Calculated properties

Calculations on CsVF3 (R-3m) with r²SCAN+U yield a conventional cell volume (hexagonal axes) of 773.1 Å³ and a number of atoms in the cell of 45.
With r²SCAN+rVV10, we obtain for TlReBr6 (C2/c) a unit cell volume of 962.2 Å³ and a number of formula units Z of 4.
Calculations on ZrNb3Si2 (Fmm2) with SOGGA11 yield a unit-cell volume of 411.0 Å³ and a number of formula units Z of 4.
With HSE06, we obtain for Cd4ZnS5 (I-4m2) a cell volume of 486.0 Å³ and a number of formula units Z of 2.
With MACE-MPA-0 (machine-learned potential), we obtain for cubic double perovskite Ba2YRuO6 a unit cell volume (Z = 4) of 603.1 Å³ and a volume per atom of 15.08 Å³.
With r2SCAN, we obtain for Pt6Cu3AlIn2 (C2/m) a unit cell volume (Z = 2) of 357.0 Å³.
Calculations on Na2MgGaF6 (R-3) with r²SCAN+U yield a unit cell volume (hexagonal axes, Z = 3) of 372.0 Å³ and a volume per atom of 12.40 Å³.
With PET-OMat-S (machine-learned potential), we obtain for SrYSi4 (I-4m2) a cell volume (12 atoms) of 252.8 Å³ and a volume per atom of 21.07 Å³.
With PET-OMat-S (machine-learned potential), we obtain for TiTaO4 (Pmn21) a conventional cell volume of 137.8 Å³, a number of formula units Z of 2 and a volume per atom of 11.48 Å³.
With r2SCAN, we obtain for GaAl4P4Bi (R3m) a conventional cell volume (hexagonal axes) of 671.0 Å³ and a number of formula units Z of 3.
Calculations on LiAg4F5 (P3m1) with r2SCAN yield a unit cell volume (Z = 1) of 135.2 Å³.
Calculations on NaI (Fm-3m) with PET-OMat-S (machine-learned potential) yield a unit cell volume of 279.5 Å³ and a number of atoms in the cell of 8.
With PET-OMat-S (machine-learned potential), we obtain for PtZn2Al (P6_3/mmc) a volume of the conventional unit cell of 127.2 Å³, a number of formula units Z of 2 and a volume per atom of 15.90 Å³.
Calculations on C4H2N5O6Rb (Pc) with r²SCAN+rVV10 yield a conventional cell volume of 422.3 Å³ and a number of atoms in the cell of 36.
Calculations on TiAl (Cmcm) with r2SCAN yield a unit-cell volume (Z = 4) of 130.6 Å³.
Calculations on Ca2HfNbO6 (P4/mmm) with MACE-MPA-0 (machine-learned potential) yield a unit-cell volume of 135.5 Å³ and a number of atoms in the cell of 10.
Calculations on ZnInIO6 (P321) with HSE06+D3 yield a conventional cell volume of 309.1 Å³ and a number of atoms in the cell of 27.
With r²SCAN+rVV10, we obtain for Rb4MgO3 (P-1) a unit-cell volume (Z = 2) of 350.4 Å³.
Calculations on Na5Cu4O9 (C2/m) with r2SCAN yield a unit cell volume of 417.2 Å³ and a number of atoms in the cell of 36.
With PBE, we obtain for MoCoSi (Pnma) a unit cell volume (Z = 4) of 151.6 Å³.
Calculations on FeVSiO4 (C2/c) with r²SCAN+U yield a volume of the unit cell of 279.7 Å³ and a number of formula units Z of 4.
Calculations on Ca2NBr (R-3m) with LDA yield a unit cell volume (hexagonal axes, 12 atoms) of 227.6 Å³.
With r2SCAN, we obtain for SrCu2Al9 (I41/amd) a volume of the conventional unit cell of 818.9 Å³ and a number of atoms in the cell of 48.
Calculations on Pb2CdSnTe4 (P-1) with r2SCAN yield a unit cell volume of 520.8 Å³ and a number of formula units Z of 2.
Calculations on In3Al2As5 (R3m) with PBEsol yield a conventional cell volume (hexagonal axes) of 778.9 Å³ and a number of formula units Z of 3.
With PBEsol, we obtain for FePt2Sb (I4/mmm) a cell volume of 124.9 Å³, a number of formula units Z of 2 and a volume per atom of 15.61 Å³.
With r2SCAN, we obtain for Hf3Ru2Sn2 (I4/mmm) a unit cell volume of 282.5 Å³ and a number of formula units Z of 2.
Calculations on Zn3HgSe4 (Amm2) with r2SCAN yield a cell volume (16 atoms) of 409.4 Å³.
Calculations on AgHg2Te2I (Imm2) with r²SCAN+rVV10 yield a volume of the conventional unit cell of 417.5 Å³ and a number of atoms in the cell of 12.
With rSCAN, we obtain for ScInN2 (P4/mmm) a volume of the conventional unit cell of 47.94 Å³, a number of formula units Z of 1 and a volume per atom of 11.98 Å³.
Calculations on FeCo2RhN (P4/mmm) with r2SCAN yield a unit cell volume of 54.35 Å³ and a number of formula units Z of 1.
Calculations on Hg5S3SeTe (Imm2) with PBEsol yield a cell volume V (20 atoms) of 554.9 Å³.